| crystal | symmetry | functional | result |
|---|---|---|---|
| cobalt aluminide | P-6m2, hexagonal | DFT (r2SCAN) | unit cell volume 24.20 Å³; number of atoms in the cell 2; volume per atom 12.10 Å³ |
| Y2CoIn8 | P4/mmm, tetragonal | DFT (PBEsol) | unit cell volume (11 atoms) 248.1 Å³ |
| CaScCu2Pb2 | P-3m1, trigonal | DFT (LDA) | unit cell volume (Z = 1) 123.5 Å³ |
| HfZr3Pd2 | P4mm, tetragonal | DFT (PBEsol) | unit cell volume 115.5 Å³; number of atoms in the cell 6; volume per atom 19.24 Å³ |
| CrB3S6 | R-3, rhombohedral | DFT (r2SCAN) | unit cell volume (hexagonal axes, Z = 6) 1214 Å³ |
| Ca3PbN | Pm-3m | DFT (PBE) | unit cell volume 120.0 Å³; number of atoms in the cell 5 |
| manganese(II) sulfide | I-4m2, tetragonal | HSE03 | unit cell volume (Z = 2) 88.74 Å³ |
| Zr3CdN | Pm-3m, cubic | DFT (r2SCAN) | unit cell volume (5 atoms) 90.95 Å³; volume per atom 18.19 Å³ |